DFT results

Cu₂SrSe₂ in C2/c | DFT-PBEsol | unit-cell volume 445.5 Å³ | number of atoms in the cell 20